DFT (r2SCAN) run on strontium metaantimonate (space group P6_3/mcm, hexagonal) finished: unsigned quadrupole coupling constant (QCC) of Sb = 51.8 MHz, max. NQR freq. (Sb) = 15.6 MHz, principal EFG component Vzz at the O site = -8.68 ×10²¹ V/m², EFG asymmetry parameter η at the O site = 0.90, unsigned quadrupole coupling constant (QCC) of O = 5.37 MHz, max. NQR freq. (O) = 1.44 MHz
DFT (r2SCAN) run on ScIrCuSi2 (space group I-4m2, tetragonal) finished: unsigned quadrupole coupling constant (QCC) of Cu = 17.9 MHz, max. NQR freq. (Cu) = 8.95 MHz, principal EFG component Vzz at the Si site = 1.48 ×10²¹ V/m²
DFT (r2SCAN) run on BaB2TeO6 (space group R-3, rhombohedral) finished: unsigned quadrupole coupling constant (QCC) of O = 4.52 MHz, max. NQR freq. (O) = 1.20 MHz
r2SCAN+rVV10 run on K2MnGeSe4 (space group I-42m, tetragonal) finished: unsigned quadrupole coupling constant (QCC) of Mn = 23.3 MHz, max. NQR freq. (Mn) = 6.98 MHz, principal EFG component Vzz at the Ge site = -0.91 ×10²¹ V/m², EFG asymmetry parameter η at the Ge site = 0.00, unsigned quadrupole coupling constant (QCC) of Ge = 4.32 MHz, max. NQR freq. (Ge) = 0.720 MHz
DFT (r2SCAN) run on Na3In3RuO8 (space group R-3m, rhombohedral) finished: unsigned quadrupole coupling constant (QCC) of In = 177 MHz, max. NQR freq. (In) = 29.3 MHz, principal EFG component Vzz at the Ru site = 18.3 ×10²¹ V/m², EFG asymmetry parameter η at the Ru site = 0.23, unsigned quadrupole coupling constant (QCC) of Ru = 204 MHz, max. NQR freq. (Ru) = 60.5 MHz
r2SCAN+rVV10 run on RbKGeS3 (space group C2/m, monoclinic) finished: unsigned quadrupole coupling constant (QCC) of K = 1.30 MHz, max. NQR freq. (K) = 0.739 MHz, principal EFG component Vzz at the Ge site = -9.33 ×10²¹ V/m², EFG asymmetry parameter η at the Ge site = 0.79, unsigned quadrupole coupling constant (QCC) of Ge = 44.2 MHz, max. NQR freq. (Ge) = 6.99 MHz
DFT (r2SCAN) run on IrCuZn (space group C2/m) finished: unsigned quadrupole coupling constant (QCC) of Zn = 12.8 MHz, max. NQR freq. (Zn) = 3.42 MHz
r2SCAN+U run on La3Al2TiO9 (space group C2/m, monoclinic) finished: unsigned quadrupole coupling constant (QCC) of Ti = 41.0 MHz, max. NQR freq. (Ti) = 8.72 MHz
r2SCAN+rVV10 run on scandium oxychloride (space group Pmmn, orthorhombic) finished: unsigned quadrupole coupling constant (QCC) of O = 0.139 MHz, max. NQR freq. (O) = 0.038 MHz, principal EFG component Vzz at the Cl site = -3.00 ×10²¹ V/m², EFG asymmetry parameter η at the Cl site = 0.60, unsigned quadrupole coupling constant (QCC) of Cl = 5.93 MHz, max. NQR freq. (Cl) = 3.14 MHz
DFT (r2SCAN) run on ZrCuGa (space group P6_3/mmc, hexagonal) finished: unsigned quadrupole coupling constant (QCC) of Cu = 13.9 MHz, max. NQR freq. (Cu) = 6.95 MHz, principal EFG component Vzz at the Ga site = 8.86 ×10²¹ V/m², EFG asymmetry parameter η at the Ga site = 0.00, unsigned quadrupole coupling constant (QCC) of Ga = 36.6 MHz, max. NQR freq. (Ga) = 18.3 MHz
DFT (r2SCAN) run on BaAuZn2Al (space group I4mm, tetragonal) finished: unsigned quadrupole coupling constant (QCC) of Zn = 7.64 MHz, max. NQR freq. (Zn) = 2.11 MHz, principal EFG component Vzz at the Al site = 0.32 ×10²¹ V/m², EFG asymmetry parameter η at the Al site = 0.00, unsigned quadrupole coupling constant (QCC) of Al = 1.14 MHz, max. NQR freq. (Al) = 0.341 MHz
DFT (r2SCAN) run on CaScSn2 (space group Amm2) finished: unsigned quadrupole coupling constant (QCC) of Sc = 1.10 MHz, max. NQR freq. (Sc) = 0.217 MHz